{"formula": "V2Ir5Pd", "sg": "Amm2", "xc": "r²SCAN", "bare plasma frequency ωpl [eV]": 3.89, "rms Fermi velocity ⟨v_F²⟩^(1/2) [×10⁵ m/s]": 3.96, "resistivity–mean free path product (ρλ) [×10⁻¹⁶ Ω m²]": 14.5, "minimum unscreened plasma frequency [eV]": 3.68, "max. plasma freq. [eV]": 4.02, "resistivity scaling figure of merit ρλ for the best axis [×10⁻¹⁶ Ω m²]": 13.6}
{"formula": "cubic Cs2AgYCl6", "sg": "Fm-3m, No. 225", "case": "at the lattice parameters of Cs2AgSbCl6", "xc": "WC", "computed smallest direct gap [eV]": 4.094}